Within r2SCAN, harmonic, LiN$_2$ (R$\bar{3}$m) is found to have an upper edge divided by lower edge of the lowest-frequency gap in the r2SCAN phonon spectrum (set to 1 without a gap) of 3.8, a zero-point vibrational energy (ZPVE) from the r2SCAN meta-GGA of 88.5 meV/atom and an entropy of lattice vibrations at 298 K at the r2SCAN level of 50.7 J/(mol K).

LiPd6Te (I4/mmm) was studied in r2SCAN, harmonic, where its upper edge divided by lower edge of the lowest-frequency gap in the r2SCAN phonon spectrum (set to 1 without a gap) equals 1.53, its zero-point vibrational energy (ZPVE) from the r2SCAN meta-GGA equals 28.6 meV/atom and its entropy of lattice vibrations at 298 K at the r2SCAN level equals 290.4 J/(mol K).